ScCa2O3 (space group Immm, No. 71) / r2SCAN / bulk resistivity at room temperature 23.6 μΩ cm
TlSO3Cl (space group R-3m, No. 166) / r2SCAN with spin–orbit coupling / SOC-induced valence-band spin splitting 0.00 meV / α (VB spin splitting) 0.00 eV Å / conduction band spin-splitting energy 0.00 meV / spin-splitting strength α in the conduction band 0.00 eV Å
Sr2Ge(100) (Pnma) with a TiGe2(111) (Fddd) overlayer / r2SCAN+rVV10 (remark: this method failed a lab check: work of separation) / interfacial work of separation 1.47 J m⁻²
Fe4BaO7 (space group P6_3/m, No. 176) / r2SCAN+U / first moment of the normalized barium partial phonon density of states 90 1/cm / first moment of the normalized iron partial phonon density of states 264 1/cm / first moment of the normalized oxygen partial phonon density of states 417 1/cm
Cu2NaK3As2 (space group Pm, No. 6) / optB88-vdW / harmonic average of the effective mass of holes over crystal directions 1.498 m₀ / E_mix (ref. Na2CuAs and K2CuAs, both Cmcm) 14.66 meV atom⁻¹
Cs6O5AsBr (space group F-43m, No. 216) / HSE06 / calculated smallest valence-to-conduction band separation at the same k-point 3.26 eV / calculated band gap in the presence of spin-orbit coupling 3.13 eV
amorphous Al42Si36Hf22 oxynitride with 21% N / r2SCAN+rVV10 (remark: a learned potential made the glass; this method failed its lab check; its conductivities tend to be low) / k_AF (T = 300 K) 0.904 W/(m K) / thermal diffusivity at 300 K 0.404 mm²/s
Ca3SiO(121) (space group Imma, No. 74), terminated by 2 Ca, with Ca beneath / r2SCAN (remark: The ionisation energy lies outside the usual range, so it may be wrong) / surface formation energy 0.88 J m⁻²
ordered SnTe0.2S0.8(010) (space group Cmc2_1, No. 36) / r2SCAN / valence band maximum below the vacuum level 4.67 eV
Cd4ZnSe5 (space group I-4m2) / HSE06 / calculated energy gap 1.57 eV
Pd2Mg2La3Si4 (space group Immm, No. 71) / r2SCAN / intraband plasma frequency 2.45 eV / square root of the mean-square Fermi velocity 3.48 ×10⁵ m/s / product of resistivity and mean free path 31.3 ×10⁻¹⁶ Ω m² / smallest principal plasma frequency 1.90 eV / largest principal plasma frequency 2.92 eV / ρλ product along the best axis 25.9 ×10⁻¹⁶ Ω m²
Sn2GaCeCl8 (space group P-1, No. 2) / r2SCAN+U shifted to the HSE06 gap / n(589 nm) nearly ⊥ bc 1.86 / n(589 nm, E nearly ⊥ ac) 1.88 / refractive index at 7° from [001] at a wavelength of 589 nm 1.91
NiTaO4 (space group Cmmm) / r2SCAN / shear modulus 93 GPa / Young's modulus E 242 GPa
Ba2NBr (space group R-3m, No. 166), holes / r2SCAN with spin–orbit coupling (remark: The undoped crystal's own electrons and holes change the coefficient by 10 μV/K or more up to 10¹⁸ per cm³ at 900 K, and the second set's often at heavier doping and lower temperature too. Those values hang on the gap, and on giving electrons and holes the same relaxation time. r2SCAN usually makes a gap too narrow. HSE06 gives these bands a gap of 1.90 eV) / thermopower at 300 K for a doping level of 1e+18 cm⁻³ 688 μV/K / thermopower at 300 K for a doping level of 1e+19 cm⁻³ 490 μV/K / thermopower at 300 K for a doping level of 1e+20 cm⁻³ 295 μV/K / thermopower at 300 K for a doping level of 1e+21 cm⁻³ 121 μV/K
Ca2CrO7P (space group Cm, No. 8) / r2SCAN+U / formation energy relative to the convex hull 98 meV atom⁻¹ / theoretical density 3.01 g/cm3
Cu3Lu2CsSe5 (space group Cmcm, No. 63) / r2SCAN / electric field gradient V_zz at Cs 8.45 ×10²¹ V/m² / electric field gradient asymmetry η at the cesium nucleus 0.50 / abs(C_Q) for Cs 0.701 MHz / highest zero-field quadrupole resonance frequency of the Cs nuclei 0.146 MHz / electric field gradient V_zz at Lu -5.94 ×10²¹ V/m² / electric field gradient asymmetry η at the lutetium nucleus 0.44